Computed values

Pb2YSbO6 in Fm-3m was studied in r2SCAN meta-GGA, where its density equals 8.28 g/cm³, its energy above competing phases equals 66 meV/atom and its cohesive energy equals 4.95 eV/atom.
Sr$_{2}$SbBr in R$\bar{3}$m was studied in r2SCAN meta-GGA, where its density equals 4.23 g/cm³ and its energy above competing phases equals 31 meV/atom.
Within r2SCAN meta-GGA, ThIrIn5 in P4/mmm is found to have a density of 9.91 g/cm³, an energy above competing phases of -23 meV/atom, a cohesive energy of 4.03 eV/atom and a states at Fermi level of 0.53 per eV per atom.
AgIn$_{5}$Po$_{8}$ in P$\bar{4}$2m was studied in r²SCAN+rVV10, where its density equals 7.40 g/cm³, its energy above competing phases equals 8 meV/atom and its cohesive energy equals 2.80 eV/atom.
Within r²SCAN+rVV10, K$_{2}$Al$_{2}$As$_{2}$O$_{7}$ in P$\bar{3}$m1 is found to have a density of 3.15 g/cm³, an energy above competing phases of -15 meV/atom and a cohesive energy of 5.08 eV/atom.
Within r²SCAN+rVV10, thallium hafnium chloride (Tl$_{2}$HfCl$_{6}$) in Fm$\bar{3}$m is found to have a density of 5.49 g/cm³ and a cohesive energy of 3.98 eV/atom. In experiments on it, the density is 5.25 g/cm³.
NH$_{4}$SnCl$_{3}$ in Pnma was studied in r²SCAN+rVV10, where its density equals 2.81 g/cm³, its energy above competing phases equals 6 meV/atom and its cohesive energy equals 3.26 eV/atom.
Within r2SCAN meta-GGA, LiCa$_{2}$ScO$_{4}$ in C2 is found to have a density of 3.39 g/cm³ and a cohesive energy of 5.76 eV/atom.
Within r²SCAN+rVV10, antifluorite sodium oxide is found to have a density of 2.50 g/cm³, an energy above competing phases of -392 meV/atom and a cohesive energy of 3.09 eV/atom. In the lab, Na2O (Fm-3m) shows a density of 2.36 g/cm³ and a cohesive energy of 210.8 kcal/mol (antifluorite).
PaCAs in P4/nmm was studied in r2SCAN meta-GGA, where its density equals 10.33 g/cm³, its energy above competing phases equals 336 meV/atom, its cohesive energy equals 6.09 eV/atom and its states at Fermi level equals 0.23 per eV per atom.
Within r²SCAN+U, MnGaF$_{6}$ in P2/m is found to have a density of 3.74 g/cm³.
Within r²SCAN+rVV10, Zn$_{2}$GaPN$_{4}$ in I$\bar{4}$ is found to have a density of 5.67 g/cm³ and a cohesive energy of 4.29 eV/atom.
GaAlSb2 in P-4m2 was studied in r2SCAN meta-GGA, where its density equals 4.84 g/cm³, its energy above competing phases equals 3 meV/atom and its cohesive energy equals 3.12 eV/atom.
Within r2SCAN meta-GGA, ScNi4Zn in F-43m is found to have a density of 7.66 g/cm³, an energy above competing phases of -31 meV/atom, a cohesive energy of 4.40 eV/atom and a states at Fermi level of 0.59 per eV per atom.
Within r2SCAN meta-GGA, LuSb2O4Cl in R-3m, rhombohedral is found to have a density of 6.72 g/cm³, an energy above competing phases of 110 meV/atom and a cohesive energy of 4.78 eV/atom.
YMn2AsF4 in Pmm2, orthorhombic was studied in r²SCAN+U, where its density equals 4.03 g/cm³, its energy above competing phases equals 313 meV/atom and its states at Fermi level equals 0.21 per eV per atom.
Within r²SCAN+rVV10, BaPb$_{2}$S$_{3}$ in Immm is found to have a density of 6.33 g/cm³, an energy above competing phases of 10 meV/atom and a cohesive energy of 4.20 eV/atom.
Rb$_{3}$AgO$_{2}$ in Ibam was studied in r2SCAN meta-GGA, where its density equals 4.59 g/cm³, its energy above competing phases equals 53 meV/atom and its cohesive energy equals 2.76 eV/atom.
Within r2SCAN meta-GGA, Cr$_{3}$ZnSb$_{3}$Te in P3m1 is found to have a density of 6.42 g/cm³, a cohesive energy of 2.89 eV/atom and a states at Fermi level of 0.30 per eV per atom.
Within r2SCAN meta-GGA, magnesium nickel hydride (Mg$_{2}$NiH$_{4}$) in P4$_{1}$2$_{1}$2 is found to have a density of 2.54 g/cm³, an energy above competing phases of 44 meV/atom and a cohesive energy of 2.74 eV/atom. Measurements on Mg2NiH4 (C2/c) find a density of 2.685 g/cm³.
PbHfF$_{7}$ in P1 was studied in r2SCAN meta-GGA, where its density equals 6.30 g/cm³.
Within r2SCAN meta-GGA, Sr2RhTaO6 in P21/c is found to have a density of 7.37 g/cm³, an energy above competing phases of -33 meV/atom and a cohesive energy of 6.15 eV/atom.
GeTa3Te6 in Cmc21 was studied in DFT (PBE), where its density equals 7.90 g/cm³, its energy above competing phases equals 2 meV/atom, its cohesive energy equals 4.63 eV/atom and its states at Fermi level equals 0.47 per eV per atom.
Within DFT (PBEsol), NaRhH$_{3}$ in Pm$\bar{3}$m is found to have a density of 5.00 g/cm³ and a states at Fermi level of 0.14 per eV per atom.